DFT results

r2SCAN+rVV10 gives the (0001) surface of K3Cu3As2 (R-3m) a surface energy of 0.38 J/m².

r2SCAN predicts that MnAl2Si (P63/mmc) has a resistivity times mean free path along worst axis of 48.7 ×10⁻¹⁶ Ω m².

r2SCAN gives SrAu2Ga (R-3m) a reflectance (450 nm) of 39 %, a reflectance (550 nm) of 67 %, a reflectance (633 nm) of 71 % and a reflectance (650 nm) of 71 %.

HSE06 predicts that an Al–O defect pair (Al(La)–O(i)) in A-La2O3 (remark: the host may rearrange around Al_La–O_i(+2)) has a net spin moment (charge +2) of 0 μB.

r2SCAN gives Sc2Na2S3Te (C2, No. 5) (with the lattice vectors of Na2Al2S3Te) a lowest optical phonon at the zone centre (negative if imaginary) of 62.95 cm⁻¹, a mean electronic relative permittivity of 4.809 and a long-wavelength refractive index (mean over directions) of 2.193.

r2SCAN+rVV10 gives Sr6Se5S (C2/m) an elastic constant (C11) of 87.7 GPa, an elastic constant (C12) of 23.8 GPa, an elastic constant (C13) of 32.1 GPa, an elastic constant (C22) of 87.7 GPa, an elastic constant (C23) of 32.1 GPa and an elastic constant (C33) of 79.3 GPa.

r2SCAN gives BaZn2(BO3)2 (P212121) a formation energy of -2.44 eV per atom.

r2SCAN+U predicts that Co2As2O7 (Cm, No. 8) has a vibrational free energy (50 K) of 72 meV/atom, a vibrational free energy (100 K) of 70 meV/atom, a vibrational free energy (200 K) of 60 meV/atom, a vibrational free energy (298 K) of 42 meV/atom, a vibrational free energy (600 K) of -46 meV/atom and a vibrational free energy (1000 K) of -218 meV/atom.

r2SCAN gives Ca2NiSn3 (Cm) a mean Bader charge (Ca) of 1.35 e, a mean Bader charge (Ni) of -0.72 e and a mean Bader charge (Sn) of -0.66 e.

r2SCAN+U predicts that Re2Ni2Cu3O12 (Pn-3, No. 201) has a density of 7.22 g/cm³ and an energy above competing phases of 68 meV/atom.

r2SCAN predicts that PdTl2F6 (Fm-3m) has a volume of 17.3 Å³ per atom.

r2SCAN gives the TaSc2Ba3O9(10-10) surface (P-3m1, No. 164) (terminated by half a layer of O, with BaScO, 2 O and BaTaO beneath) a surface energy of 1.19 J/m².

HSE06 gives Mn5MgTe6 (P3m1, No. 156) (remark: doubtful: it includes the strain energy of another functional's geometry) a formation energy of -0.77 eV per atom.

r2SCAN+U predicts that Lu2CoSe2O14Te2 (P-1, No. 2) (remark: the magnetic order is undecided) has a largest atomic moment of 2.62 μB, a magnetisation of 0.11 T and a lead of parallel spins over the best other order of -1 meV per magnetic atom.

LDA gives Sb incorporated on the Pd sublattice (10-fold site) in Pd3S (Cmcm, No. 63) (dopant: Sb, 4.17%) a density of states within about 0.4 eV of the Fermi level of 0.572 states/eV per atom.

r2SCAN predicts that Cs4RbPu3O12 (I4/mmm) has an electron density of states mass of 1.4 m_e, an effective density of conduction states at 300 K of 4.3e+19 per cm³, a distance to the next conduction band of its spin of 0.29 eV, a distance to the conduction bottom of the other spin of 0.52 eV, a hole mass of 4.5 m_e and a hole density of states mass of 3.8 m_e.